With DFT-HSE06, we obtain for V4C2AsSe (P-6m2) a unit cell volume (8 atoms) of 93.65 Å³ and a volume per atom of 11.71 Å³.

With DFT-r2SCAN, we obtain for AuAgF6 (P312) a unit cell volume (Z = 1) of 115.9 Å³ and a volume per atom of 14.48 Å³.

With DFT-r2SCAN, we obtain for Zr2Hf2S7Se (Cm) a unit cell volume of 570.2 Å³ and a number of atoms in the cell of 24.

Calculations on Pt2CoFe (P4/mmm) with DFT-r2SCAN yield a unit cell volume of 54.52 Å³, a number of formula units Z of 1 and a volume per atom of 13.63 Å³.

Calculations on Pt3TiS3Te5 (Cm) with rev-vdW-DF2 yield a unit cell volume of 563.2 Å³, a number of formula units Z of 2 and a volume per atom of 23.47 Å³.

Calculations on Ti2SnSrO6 (Amm2) with MACE-MPA-0 (machine-learned potential) yield a unit cell volume (Z = 2) of 255.7 Å³.

With PET-OMat-S (machine-learned potential), we obtain for Ga3InP2As2 (P-4m2) a unit cell volume of 189.0 Å³ and a number of formula units Z of 1.

Calculations on HgMnTe2 (P3m1) with DFT (LDA) (remark: not the ground state) yield a unit cell volume (Z = 1) of 122.1 Å³.

Calculations on SnCd2Ti (P4/mmm) with DFT-PBEsol yield a unit cell volume (4 atoms) of 77.89 Å³.

With DFT-r2SCAN, we obtain for GaNbSc (P4/nmm) a unit cell volume of 116.3 Å³ and a number of formula units Z of 2.

Calculations on CoRuTiP2 (I-4m2) with DFT-PBEsol yield a unit cell volume of 128.4 Å³ and a number of atoms in the cell of 10.

With DFT-r2SCAN, we obtain for NiRuBaO6 (P312) a unit cell volume of 124.8 Å³ and a number of atoms in the cell of 9.

Calculations on Al2Ge3N4 (R-3m) with DFT-r2SCAN yield a unit cell volume (hexagonal axes) of 328.9 Å³, a number of atoms in the cell of 27 and a volume per atom of 12.18 Å³.

With PET-OMAD-S (machine-learned potential), we obtain for GaB3N2As2 (Amm2) a unit cell volume of 181.4 Å³ and a number of atoms in the cell of 16.

With PET-OMat-S (machine-learned potential), we obtain for RuCoGeSi (P4mm) a unit cell volume (Z = 1) of 52.57 Å³ and a volume per atom of 13.14 Å³.

With DFT-PBE, we obtain for PbBa3F8 (Pm-3m) a unit cell volume (12 atoms) of 235.7 Å³.

Calculations on B4 MgO with rigid-ion Morse (force field) yield a unit cell volume (4 atoms) of 48.24 Å³ and a volume per atom of 12.06 Å³.

With r2SCAN+U, we obtain for NpAg2BaBr8 (P-1) a unit cell volume (Z = 1) of 422.4 Å³.

With DFT-r2SCAN, we obtain for ZnTa2Zr (P4mm) a unit cell volume of 1456 Å³ and a number of formula units Z of 20.

Calculations on zinc-blende BP with PBE+D3(BJ) yield a unit cell volume of 91.44 Å³ and a number of atoms in the cell of 8.

Calculations on AgV5 (Cmmm) with vdW-DF yield a unit cell volume (Z = 2) of 176.8 Å³ and a volume per atom of 14.74 Å³.

With r2SCAN+rVV10, we obtain for TiNd3Sb5 (P6_3/mcm) a unit cell volume (18 atoms) of 477.5 Å³.

With SevenNet-0 (machine-learned potential), we obtain for GaTi6BSb (P-6) a unit cell volume (9 atoms) of 144.8 Å³.

With WC, we obtain for ScInGaN3 (P3m1) a unit cell volume of 66.47 Å³ and a number of atoms in the cell of 6.

With DFT-PBEsol, we obtain for ordered Mg0.5Cd0.5Se (Cm) a unit cell volume of 869.9 Å³ and a number of atoms in the cell of 32.

With r2SCAN+rVV10, we obtain for PbCs2Br4 (I4/mmm) a unit cell volume (14 atoms) of 613.5 Å³ and a volume per atom of 43.82 Å³.

With DFT-HSE06, we obtain for NbTaZnSr3O9 (P3m1) a unit cell volume of 194.4 Å³ and a number of atoms in the cell of 15.

Calculations on InCo5 (P-62m) with DFT-HSE06 (remark: doubtful) yield a unit cell volume of 80.19 Å³ and a number of atoms in the cell of 6.

With MACE-MPA-0 (machine-learned potential), we obtain for SnCdTe3 (R3m) a unit cell volume (hexagonal axes, Z = 3) of 463.4 Å³.

With r2SCAN+U, we obtain for Mo3Zn2O8 (P6_3mc) a unit cell volume (Z = 2) of 286.0 Å³.

Calculations on GaAl2P3 (Cc) with DFT-PBEsol yield a unit cell volume of 488.4 Å³ and a number of formula units Z of 4.

With PET-MAD-S 1.6 (machine-learned potential), we obtain for TaNaF6 (Fm-3m) a unit cell volume of 578.6 Å³ and a number of atoms in the cell of 32.